DFT results

monoclinic gadolinium oxide [C2/m, monoclinic] / r2SCAN / max. atomic-sphere spin moment ms 6.85 μ_B
Ca3Ta3MoN8 [R-3m, rhombohedral] / r2SCAN / max. atomic-sphere spin moment ms 0.93 μ_B
Co(PF6)2 [P-1, triclinic] / r2SCAN+U+rVV10 / max. atomic-sphere spin moment ms 2.67 μ_B
SrFe3(P2O7)2 [P21/c, monoclinic] / r2SCAN+U / max. atomic-sphere spin moment ms 3.50 μ_B / average spin splitting in the highest 1 eV of occupied states 0.003 eV / mean spin-splitting energy over the first 1 eV of the unoccupied bands 0.005 eV / relative energy of the lowest-lying non-altermagnetic spin structure (lowest altermagnet taken as zero) 0.4 meV per magnetic atom
osmium tetrachloride [Cmmm, orthorhombic] / r2SCAN+rVV10 / max. atomic-sphere spin moment ms 1.05 μ_B
ZnCoO3 [C2/c, monoclinic] / r2SCAN+U / max. atomic-sphere spin moment ms 0.85 μ_B
K3NpSn2Se6 [C2/m, monoclinic] / r2SCAN+rVV10 / max. atomic-sphere spin moment ms 3.08 μ_B
CrZr2S4 [C2/m, monoclinic] / r2SCAN / max. atomic-sphere spin moment ms 3.32 μ_B
LiLa2MnSe5 [Cmc21, orthorhombic] / r2SCAN / max. atomic-sphere spin moment ms 3.72 μ_B / relative energy of the lowest-lying non-altermagnetic spin structure (lowest altermagnet taken as zero) -33 meV per magnetic atom
Ti3PdAl2 [Cmmm, orthorhombic] / r2SCAN / max. atomic-sphere spin moment ms 0.74 μ_B
Ba3Cu2O6 [I4/mmm, tetragonal] / r2SCAN / max. atomic-sphere spin moment ms 0.67 μ_B
Sc2Fe3Al9 [C2/c] / r2SCAN / max. atomic-sphere spin moment ms 1.87 μ_B / relative energy of the lowest-lying non-altermagnetic spin structure (lowest altermagnet taken as zero) -36 meV per magnetic atom
K4Mn3F12 [I41/amd, tetragonal] / r2SCAN+U / max. atomic-sphere spin moment ms 4.17 μ_B / relative energy of the lowest-lying non-altermagnetic spin structure (lowest altermagnet taken as zero) -25 meV per magnetic atom
Cr3GeN [Cmcm, orthorhombic] / r2SCAN / max. atomic-sphere spin moment ms 2.48 μ_B / relative energy of the lowest-lying non-altermagnetic spin structure (lowest altermagnet taken as zero) -118 meV per magnetic atom
V6FeRu [Pm-3, cubic] / r2SCAN / max. atomic-sphere spin moment ms 2.01 μ_B
CePdSb2 [P4/nmm, tetragonal] / r2SCAN / max. atomic-sphere spin moment ms 0.94 μ_B